1. TlAcTe₂ (space group P6₃/mmc): r2SCAN+rVV10 crystal density 7.12 g/cm^3, formation energy with respect to competing phases 39 meV/atom, energy of cohesion 4.11 eV/atom
2. ZnNbVO₆ (space group Cm): r2SCAN+rVV10 crystal density 4.92 g/cm^3, formation energy with respect to competing phases 48 meV/atom, energy of cohesion 5.87 eV/atom
3. L12 MnPt₃, spins alternating (111) planes: PBEsol crystal density 18.25 g/cm^3, ⟨d_NN⟩ 2.741 Å
4. B2 caesium bromide: PBEsol crystal density 4.63 g/cm^3 [expt.: density 4.44 g/cm³ (Tl-activated scintillator)]
5. MgPt₃O₆ (space group Cmmm): r2SCAN+rVV10 crystal density 10.55 g/cm^3, formation energy with respect to competing phases -48 meV/atom, energy of cohesion 4.90 eV/atom
6. FeIrSi (space group Pnma): r²SCAN crystal density 11.20 g/cm^3, energy of cohesion 5.92 eV/atom, electronic density of states at the Fermi level N(E_F) 0.15 per eV per atom
7. HfAuIn (space group F-43m): PBE crystal density 11.97 g/cm^3, energy of cohesion 4.32 eV/atom
8. RuV₂Cl₆ (space group R3̄): r2SCAN+rVV10 crystal density 3.72 g/cm^3, formation energy with respect to competing phases 124 meV/atom, energy of cohesion 4.09 eV/atom
9. RhCuGe (space group Pnma): r²SCAN crystal density 9.93 g/cm^3, energy of cohesion 4.66 eV/atom, electronic density of states at the Fermi level N(E_F) 0.41 per eV per atom
10. CsCl-type CsI (space group Pm-3m): r²SCAN crystal density 4.40 g/cm^3, energy of cohesion 2.75 eV/atom [expt.: density 4.51 g/cm³ (CsCl type), cohesive energy 2.7 eV per atom (from formation heats)]
11. VFeIrBe (space group F4̄3m): r²SCAN crystal density 11.26 g/cm^3, energy of cohesion 5.47 eV/atom, electronic density of states at the Fermi level N(E_F) 0.06 per eV per atom
12. AcBi3Fe4O12 (space group Pm): r2SCAN+U crystal density 8.61 g/cm^3, formation energy with respect to competing phases 29 meV/atom